DFT results

Task: estimate the DFT-r2SCAN result for MgAg4 (space group C2/m).
Answer: B0 89 GPa

Task: estimate the r²SCAN+U result for a random alloy of V0.25In1.75O3 (space group R-3c).
Answer: enthalpy of formation -1.98 eV atom⁻¹

Q: What does r²SCAN+rVV10 give for aluminum silicon tantalum oxide glass (Al0.6Si0.23Ta0.17O1.785) (remark: a learned potential made the glass)?
A: The ⟨Z*⟩ of Al is 2.87 e, the ⟨Z*⟩ of O is -1.87 e, the ⟨Z*⟩ of Si is 3.32 e and the ⟨Z*⟩ of Ta is 4.95 e.

Task: estimate the DFT (LDA) result for cubic Nb3AlC (space group Pm-3m).
Answer: average volume per atom 15.4 Å^3/atom